Compound; Space group; Case; Functional; Calculated widest gap near the Fermi level [eV]; Calculated gap between filled and empty levels [eV]
orthorhombic Al3SbAs2; Imm2, #44; selenium at the antimony position (SeSb), 1 in 5; vdW-DF-cx; 1.211; 0.000